DFT results

HSE06 with spin-orbit coupling where it matters, averaged at 300 K gives Zn2SnP2Te in I-4m2 a mean hole mass in HSE06 of 0.35 mₑ.